Calculated properties

DFT-r2SCAN predicts that SrAg6Zn2 (P4/mmm, No. 123) has a quadrupole coupling size (Zn) of 10.2 MHz and a highest NQR line (Zn) of 3.05 MHz. DFT-r2SCAN predicts that Y3Nb2Al9 (Immm, No. 71) has a states at the Fermi level of 0.46 per eV per atom. DFT-r2SCAN gives NiPdGe (P4/nmm, No. 129) a shear modulus of 58 GPa and a Young's modulus of 157 GPa. DFT-r2SCAN predicts that La2RhIn (Cmcm, No. 63) has a mean interband ε2 from 800 to 2500 nm of 32. r²SCAN+rVV10 gives Y4Bi3 (I-43d) (remark: metallic, and in good metals electrons carry most of the heat) a bulk over shear modulus of 2.06, a longitudinal sound speed of 3.64 km/s, a transverse sound speed of 1.98 km/s, a mean sound speed of 2.20 km/s, a Debye temperature of 213 K and a minimum lattice thermal conductivity of 0.44 W/(m K). r²SCAN+rVV10 predicts that amorphous N55Si40H5 at 2.577 g/cm³ (remark: a learned potential made the glass; the glass is under strong stress) has an electronic dielectric constant of 3.93 and a static dielectric constant of 8.03. DFT-r2SCAN gives TiRuRh6 (P4/mmm) a site moments (Ti) of 0.10 μB and a site moments (Ru) of 1.04 μB. DFT-PBEsol gives anti-CdI2-type dititanium monoxide (P-3m1, No. 164) (applied [11-20]–[1-100] shear of +4.5%) a lowest optical phonon at the zone centre (negative if imaginary) of 144.0 cm⁻¹. DFT (LDA) predicts that CdZn3Se2Te2 (Pm, No. 6) has a hole mass (harmonic mean over directions) of 0.132 m_e. HSE06 + SOC predicts that PtSe (P4_2/mmc, No. 131) has a undoped conductivity over relaxation time (600 K) of 0.00026 ×10¹⁸ per Ω m s and a undoped conductivity over relaxation time (900 K) of 0.016 ×10¹⁸ per Ω m s. r²SCAN + SOC predicts that FePt9Al2 (P4/mmm, No. 123) has a magnetic anisotropy constant of 0.62 MJ/m³ and a magnetic anisotropy energy of 0.68 meV per magnetic atom. DFT-r2SCAN gives Ac2TlIn (Fm-3m, No. 225) a mean Bader charge (Ac) of 1.35 e, a mean Bader charge (Tl) of -1.31 e and a mean Bader charge (In) of -1.39 e.